Computed values

- TlN2F [Cm]: hybrid DFT (HSE06) computed band gap 4.03 eV
- GaPCl [R-3m]: r2SCAN+SOC valence spin splitting 0.00 meV, valence spin splitting coefficient α 0.00 eV Å, conduction spin splitting 0.00 meV, conduction spin splitting coefficient α 0.00 eV Å
- Ba2PtCu [P2_1/m, monoclinic]: DFT (r2SCAN) computed band gap with spin-orbit coupling 0.00 eV
- A15 Ta3Au, Lu replacing Au (Lu_Au), site fraction 1/8: DFT (r2SCAN) lattice constant a 5.230 Å, mean distance from the doped site to its 12 nearest neighbours 2.948 Å, change in volume per atom 1.141 %
- Ba2Mg4Zn3Ga [P-4m2]: DFT (r2SCAN) electrons per atom (filled shells, Ba 5p) 6.0, band centre from the Fermi level (filled shells, Ba 5p) -13.75 eV, electrons per atom (filled shells, Zn 3d) 10, band centre from the Fermi level (filled shells, Zn 3d) -7.28 eV, electrons per atom (filled shells, Ga 4s) 1.7, band centre from the Fermi level (filled shells, Ga 4s) -5.82 eV
- ZrFe4Al8 [I4/mmm]: DFT (r2SCAN) (remark: metallic, and in good metals electrons carry most of the heat) bulk over shear modulus 1.35, longitudinal sound speed 7.28 km/s, transverse sound speed 4.44 km/s, mean sound speed 4.91 km/s, Debye temperature 605 K, minimum lattice thermal conductivity 1.5 W/(m K)
- KHg(CN)2I [Cmcm, orthorhombic]: hybrid DFT (HSE06) electronic permittivity 3.27, refractive index 1.81, birefringence 0.133, reflectance below the gap 0.083, electronic polarisability 17.2 Å³ per formula unit
- AgCu2PS4 [Pmn21], Ni substituting for Ag, 1 in 4: vdW-DF2 net spin moment of the cell 0.999 μB, largest spin moment on one atom 0.677 μB